We ran r2SCAN meta-GGA on tetragonal BaYMg2 (No. 123) and found that its L* is 75, its CIE 1976 a* coordinate is 2, its b* (CIELAB color) is -7 and its chroma (C*_ab) is 7.